DFT (PBEsol) predicts that Pt3Ag2CdH2 in P4/mmm has a net magnetisation per formula unit of 0.00 Bohr magnetons.
HSE06 hybrid DFT predicts that MnSbS3 in R-3 has a total magnetic moment of 0.00 μB/formula unit.